DFT results

r²SCAN gives TmAgSe2 (P212121) (remark: signs depend on the cell's orientation) a piezoelectric tensor component e14 of 0.00 C/m2, a piezoelectric tensor component e25 of -0.06 C/m2 and a piezoelectric tensor component e36 of -0.14 C/m2.
r²SCAN+U and HSE06 predicts that NiV3O8 (C2, #5) (remark: signs depend on the cell's orientation) has a piezoelectric tensor component e34 of -0.01 C/m2 and a piezoelectric tensor component e36 of 0.17 C/m2.
r²SCAN+rVV10 and r²SCAN predicts that Sr2Ca2BiSbO (I4mm, #107) (remark: signs depend on the cell's orientation) has a piezoelectric tensor component e15 of 0.00 C/m2, a piezoelectric tensor component e31 of -0.04 C/m2 and a piezoelectric tensor component e33 of 0.37 C/m2.
r²SCAN predicts that FeSi-type RuSi (P213) (remark: signs depend on the cell's orientation) has a piezoelectric tensor component e14 of -1.27 C/m2.
r²SCAN predicts that TlBe2(BO3)F2 (R32) (remark: signs depend on the cell's orientation) has a piezoelectric tensor component e11 of -0.05 C/m2 and a piezoelectric tensor component e14 of -0.01 C/m2.
r²SCAN predicts that BaTa2F12 (P1) (remark: signs depend on the cell's orientation) has a piezoelectric tensor component e11 of 0.16 C/m2, a piezoelectric tensor component e12 of -0.06 C/m2, a piezoelectric tensor component e13 of 0.00 C/m2, a piezoelectric tensor component e14 of -0.04 C/m2, a piezoelectric tensor component e15 of -0.03 C/m2 and a piezoelectric tensor component e16 of 0.04 C/m2.
r²SCAN gives LiAlSi (F-43m) (remark: signs depend on the cell's orientation) a piezoelectric tensor component e14 of 0.48 C/m2.
r²SCAN+rVV10 and r²SCAN predicts that Ca2MgSb2 (Cmc21) (remark: signs depend on the cell's orientation) has a piezoelectric tensor component e15 of 0.01 C/m2, a piezoelectric tensor component e24 of -0.15 C/m2, a piezoelectric tensor component e31 of 0.19 C/m2, a piezoelectric tensor component e32 of -0.53 C/m2 and a piezoelectric tensor component e33 of 0.93 C/m2.
r²SCAN+U and HSE06 gives CaBi2FeO6 (R3, #146) (remark: signs depend on the cell's orientation) a piezoelectric tensor component e11 of -1.18 C/m2, a piezoelectric tensor component e14 of -0.86 C/m2, a piezoelectric tensor component e15 of -0.95 C/m2, a piezoelectric tensor component e22 of -0.66 C/m2, a piezoelectric tensor component e31 of -1.89 C/m2 and a piezoelectric tensor component e33 of -0.75 C/m2.
r²SCAN predicts that sulvanite-type Cu3TaSe4 (P-43m, #215) (remark: signs depend on the cell's orientation) has a piezoelectric tensor component e14 of -0.11 C/m2.
r²SCAN predicts that ordered ZnSiSb0.5As1.5 (C2, #5) (remark: signs depend on the cell's orientation) has a piezoelectric tensor component e34 of 0.08 C/m2 and a piezoelectric tensor component e36 of 0.03 C/m2.
r²SCAN+rVV10 and r²SCAN predicts that ordered Hg0.2Cd0.8Te (R3m, #160) (remark: signs depend on the cell's orientation) has a piezoelectric tensor component e15 of -0.05 C/m2, a piezoelectric tensor component e22 of -0.08 C/m2, a piezoelectric tensor component e31 of -0.05 C/m2 and a piezoelectric tensor component e33 of 0.11 C/m2.
r²SCAN+rVV10 and r²SCAN predicts that BaHgSe2 (Pmc2_1, #26) (remark: signs depend on the cell's orientation) has a piezoelectric tensor component e15 of 0.34 C/m2, a piezoelectric tensor component e24 of 0.05 C/m2, a piezoelectric tensor component e31 of 0.30 C/m2, a piezoelectric tensor component e32 of -0.01 C/m2 and a piezoelectric tensor component e33 of 0.20 C/m2.
r²SCAN predicts that YCuZnP2 (P3m1) (remark: signs depend on the cell's orientation) has a piezoelectric tensor component e15 of 0.42 C/m2, a piezoelectric tensor component e22 of -0.15 C/m2, a piezoelectric tensor component e31 of 0.00 C/m2 and a piezoelectric tensor component e33 of -0.05 C/m2.